Calculated properties

We ran r2SCAN meta-GGA on copper ruthenium oxide (CuRuO4) in I4_1md, no. 109 and found that its unit cell volume (Z = 4) is 241.9 Å³.